First-principles data

At the r²SCAN level, Ba2OsO6 (P-3m1, trigonal) shows a net magnetic moment μ of 0.00 μB/atom.
At the r²SCAN level, UCuSn (P63/mmc, hexagonal) shows a net magnetic moment μ of 0.00 μB/atom.
At the r²SCAN level, La8NiRh5 (I-4, tetragonal) shows a net magnetic moment μ of 0.00 μB/atom.
At the PBEsol+SOC level, NaMoTl2F6 (Fm-3m, cubic) shows a net magnetic moment μ of 0.30 μB/atom.
According to r²SCAN, CoNiRh4Ga2 (P4/mmm) has a net magnetic moment μ of 0.62 μB/atom.
According to r²SCAN, In7Si (R-3m, rhombohedral) has a net magnetic moment μ of 0.00 μB/atom.
At the r²SCAN level, Sr2In3N2 (Cmcm, orthorhombic) shows a net magnetic moment μ of 0.00 μB/atom.
According to r2SCAN+rVV10, ZnInTe (I4/mmm, tetragonal) has a net magnetic moment μ of 0.00 μB/atom.